Simulation summary

When AgRuF5 [C2/c] is calculated with r²SCAN, the largest sphere-integrated spin magnetic moment is 1.13 μ_B and the energy of the most stable non-altermagnetic spin configuration with respect to the most stable altermagnetic one is -1.3 meV per magnetic atom. When a neutral Y vacancy (VY) (site 3 of 3) in ordered Y3Sc0.5Al0.5N4 [R-3m] (48 atoms/cell) is calculated with r²SCAN (remark: doubtful: the moment doesn't fit the electron count, so bands are partly filled on this k-mesh), the total spin moment m_s of the cell is 2.622 μ_B and the largest single-site spin moment (m_max) is 0.540 μ_B. We ran HSE on ScRhPo [F-43m] and found that its calculated E_gap is 0.0 eV. We ran r²SCAN+rVV10 on cubic SrTe(100) covered by hexagonal TaSi2(10-10) (remark: this method failed a lab check: work of separation) and found that its work of separation per unit area is 1.27 J m⁻².